half-Heusler CePdBi
functional: DFT-PBEsol
unit-cell volume (12 atoms): 306.5 Å³